First-principles data

| compound | space group | functional | volume [Å³ per atom] |
|---|---|---|---|
| LuPd₂Au | C2/m | PET-OMat-S (machine-learned potential) | 17 |